Computed values

ordered Ba0.5Ca0.5AgP (P-3m1), p-type conduction
functional: r2SCAN + SOC
remark: The undoped crystal's own electrons and holes change the coefficient by 10 μV/K or more up to 10¹⁹ per cm³ at 600 K and up to 10¹⁹ at 900 K, and the second set's often at heavier doping and lower temperature too. Those values hang on the gap, and on giving electrons and holes the same relaxation time. r2SCAN usually makes a gap too narrow. HSE06 gives these bands a gap of 0.55 eV
Seebeck coefficient at 600 K (doping 1e+18 per cm³): 159 μV/K
Seebeck coefficient at 600 K (doping 1e+19 per cm³): 233 μV/K
Seebeck coefficient at 600 K (doping 1e+20 per cm³): 113 μV/K

Bi3S4Cl (C2/m)
functional: r2SCAN+rVV10
energy above hull: 11 meV/atom
cohesive energy: 3.24 eV/atom
density: 6.70 g/cm³
formation energy with spin-orbit coupling: -0.460 eV/atom

Mg4Pd (I4_1/a)
functional: r2SCAN meta-GGA
unscreened plasma energy of free electrons: 5.29 eV
least unscreened plasma energy over polarisations: 5.05 eV
lowest plasmon: 10.72 eV
plasmonic quality −ε1/ε2 at 633 nm: 2.4
sunlight absorbed by an opaque piece: 14 %
daylight through a 10 nm film: 31 %

KLa5S8 (I-4)
functional: r2SCAN meta-GGA
volume: 24.5 Å³ per atom